| crystal | symmetry | theory | result |
|---|---|---|---|
| Ni4Zr2HfAs4 | Pm | DFT (r2SCAN) | EFG V_zz (Hf) -15.1 ×10²¹ V/m²; quadrupole asymmetry parameter for hafnium 0.97; absolute value of the nuclear quadrupole coupling constant of hafnium 1234 MHz; Hf NQR frequency ν_NQR (highest line) 238 MHz |
| Fe11MoLa | Imm2 | DFT (r2SCAN) | EFG V_zz (La) 8.85 ×10²¹ V/m²; quadrupole asymmetry parameter for lanthanum 0.43; absolute value of the nuclear quadrupole coupling constant of lanthanum 44.1 MHz; La NQR frequency ν_NQR (highest line) 9.27 MHz; EFG V_zz (Mo) 7.47 ×10²¹ V/m²; quadrupole asymmetry parameter for molybdenum 0.73 |
| CaHPO4·2H2O | Cc | r²SCAN+rVV10 | EFG V_zz (Ca) -1.56 ×10²¹ V/m²; quadrupole asymmetry parameter for calcium 0.87; absolute value of the nuclear quadrupole coupling constant of calcium 1.54 MHz; Ca NQR frequency ν_NQR (highest line) 0.303 MHz; EFG V_zz (P) 4.32 ×10²¹ V/m²; quadrupole asymmetry parameter for phosphorus 0.44 |
| CeFeP2O8 | P-3 | r²SCAN+U | EFG V_zz (Fe) -2.61 ×10²¹ V/m²; quadrupole asymmetry parameter for iron 0.00; EFG V_zz (P) -1.19 ×10²¹ V/m²; quadrupole asymmetry parameter for phosphorus 0.01 |
| InIr2Sr2 | C2/c | DFT (r2SCAN) | EFG V_zz (Sr) 7.67 ×10²¹ V/m²; quadrupole asymmetry parameter for strontium 0.74; absolute value of the nuclear quadrupole coupling constant of strontium 56.6 MHz; Sr NQR frequency ν_NQR (highest line) 9.00 MHz; EFG V_zz (In) -14.6 ×10²¹ V/m²; quadrupole asymmetry parameter for indium 0.63 |
| Ni5MgSb | P4/mmm | DFT (r2SCAN) | EFG V_zz (Mg) -0.23 ×10²¹ V/m²; quadrupole asymmetry parameter for magnesium 0.00; absolute value of the nuclear quadrupole coupling constant of magnesium 1.11 MHz; Mg NQR frequency ν_NQR (highest line) 0.332 MHz; EFG V_zz (Sb) -6.04 ×10²¹ V/m²; quadrupole asymmetry parameter for antimony 0.00 |
| AlMnSm3S7 | P63 | DFT (r2SCAN) | EFG V_zz (Mn) -0.29 ×10²¹ V/m²; quadrupole asymmetry parameter for manganese 0.00; absolute value of the nuclear quadrupole coupling constant of manganese 2.35 MHz; Mn NQR frequency ν_NQR (highest line) 0.704 MHz; EFG V_zz (Al) -0.28 ×10²¹ V/m²; quadrupole asymmetry parameter for aluminum 0.00 |
| AlPtSm | Pnma | DFT (r2SCAN) | EFG V_zz (Al) -1.06 ×10²¹ V/m²; quadrupole asymmetry parameter for aluminum 0.28; absolute value of the nuclear quadrupole coupling constant of aluminum 3.77 MHz; Al NQR frequency ν_NQR (highest line) 1.11 MHz |
| C5H12Cl2N4OZn | P-1 | r²SCAN+rVV10 | EFG V_zz (Zn) -6.34 ×10²¹ V/m²; quadrupole asymmetry parameter for zinc 0.53; absolute value of the nuclear quadrupole coupling constant of zinc 18.7 MHz; Zn NQR frequency ν_NQR (highest line) 5.34 MHz; EFG V_zz (O) 19.8 ×10²¹ V/m²; quadrupole asymmetry parameter for oxygen 0.74 |
| Hf5CuPb3 | P63/mcm | DFT (r2SCAN) | EFG V_zz (Cu) 1.59 ×10²¹ V/m²; quadrupole asymmetry parameter for copper 0.00; absolute value of the nuclear quadrupole coupling constant of copper 8.47 MHz; Cu NQR frequency ν_NQR (highest line) 4.23 MHz; EFG V_zz (Pb) 16.1 ×10²¹ V/m²; quadrupole asymmetry parameter for lead 0.82 |
| Ni9ZnO10 | P-1 | r²SCAN+U | EFG V_zz (Zn) -0.082 ×10²¹ V/m²; quadrupole asymmetry parameter for zinc 0.52; absolute value of the nuclear quadrupole coupling constant of zinc 0.241 MHz; Zn NQR frequency ν_NQR (highest line) 0.069 MHz |
| Sr2ZnPtO6 | R-3 | DFT (r2SCAN) | EFG V_zz (Sr) 2.52 ×10²¹ V/m²; quadrupole asymmetry parameter for strontium 0.00; absolute value of the nuclear quadrupole coupling constant of strontium 18.6 MHz; Sr NQR frequency ν_NQR (highest line) 3.09 MHz; EFG V_zz (Zn) 0.49 ×10²¹ V/m²; quadrupole asymmetry parameter for zinc 0.00 |
| Ti3Cr2La2Ba3O15 | Cmmm | r²SCAN+U | EFG V_zz (La) -5.35 ×10²¹ V/m²; quadrupole asymmetry parameter for lanthanum 0.80; absolute value of the nuclear quadrupole coupling constant of lanthanum 26.7 MHz; La NQR frequency ν_NQR (highest line) 5.33 MHz; EFG V_zz (Cr) -0.60 ×10²¹ V/m²; quadrupole asymmetry parameter for chromium 0.57 |
| HgFrF5 | Imma | DFT (r2SCAN) | EFG V_zz (Fr) -7.76 ×10²¹ V/m²; quadrupole asymmetry parameter for francium 0.43 |
| RbAgH2Br4 | I222 | r²SCAN+rVV10 | EFG V_zz (Rb) 2.44 ×10²¹ V/m²; quadrupole asymmetry parameter for rubidium 0.29; absolute value of the nuclear quadrupole coupling constant of rubidium 7.87 MHz; Rb NQR frequency ν_NQR (highest line) 3.99 MHz; EFG V_zz (Ag) 6.83 ×10²¹ V/m²; quadrupole asymmetry parameter for silver 0.51 |
| MgSc4C2S | P-6m2 | DFT (r2SCAN) | EFG V_zz (S) 2.48 ×10²¹ V/m²; quadrupole asymmetry parameter for sulfur 0.00; absolute value of the nuclear quadrupole coupling constant of sulfur 4.16 MHz; S NQR frequency ν_NQR (highest line) 2.08 MHz |
| AlGa2Pt2NiTi3 | Amm2 | DFT (r2SCAN) | EFG V_zz (Ni) 0.71 ×10²¹ V/m²; absolute value of the nuclear quadrupole coupling constant of nickel 2.79 MHz; Ni NQR frequency ν_NQR (highest line) 1.41 MHz; EFG V_zz (Ga) 4.40 ×10²¹ V/m²; quadrupole asymmetry parameter for gallium 0.46 |
| Au4VSc | P4/mmm | DFT (r2SCAN) | EFG V_zz (Sc) -0.18 ×10²¹ V/m²; quadrupole asymmetry parameter for scandium 0.51; absolute value of the nuclear quadrupole coupling constant of scandium 0.960 MHz; Sc NQR frequency ν_NQR (highest line) 0.200 MHz; EFG V_zz (V) 1.23 ×10²¹ V/m² |
| Ac2CeCs2S6 | C2/m | r²SCAN+rVV10 | EFG V_zz (Ac) 20.6 ×10²¹ V/m²; quadrupole asymmetry parameter for actinium 0.07 |
| Bi3In3La2 | Pmmm | r²SCAN+rVV10 | EFG V_zz (La) -1.40 ×10²¹ V/m²; quadrupole asymmetry parameter for lanthanum 0.09; absolute value of the nuclear quadrupole coupling constant of lanthanum 6.96 MHz; La NQR frequency ν_NQR (highest line) 1.49 MHz |
| Zn6Au6La | Immm | DFT (r2SCAN) | EFG V_zz (La) -3.05 ×10²¹ V/m²; absolute value of the nuclear quadrupole coupling constant of lanthanum 15.2 MHz; La NQR frequency ν_NQR (highest line) 3.25 MHz |
| Mo2Nb6Hf | C2/m | DFT (r2SCAN) | EFG V_zz (Hf) -6.30 ×10²¹ V/m²; quadrupole asymmetry parameter for hafnium 0.51; absolute value of the nuclear quadrupole coupling constant of hafnium 514 MHz; Hf NQR frequency ν_NQR (highest line) 107 MHz; EFG V_zz (Mo) 2.43 ×10²¹ V/m²; quadrupole asymmetry parameter for molybdenum 0.06 |
| AgNiCaGe | P4/nmm | DFT (r2SCAN) | EFG V_zz (Ca) -0.90 ×10²¹ V/m²; quadrupole asymmetry parameter for calcium 0.00; absolute value of the nuclear quadrupole coupling constant of calcium 0.885 MHz; Ca NQR frequency ν_NQR (highest line) 0.190 MHz; EFG V_zz (Ni) 0.67 ×10²¹ V/m²; quadrupole asymmetry parameter for nickel 0.00 |
| PaLaSr2O6 | P21/c | DFT (r2SCAN) | EFG V_zz (Sr) -6.46 ×10²¹ V/m²; quadrupole asymmetry parameter for strontium 0.58; absolute value of the nuclear quadrupole coupling constant of strontium 47.7 MHz; Sr NQR frequency ν_NQR (highest line) 7.72 MHz; EFG V_zz (La) 7.18 ×10²¹ V/m²; quadrupole asymmetry parameter for lanthanum 0.46 |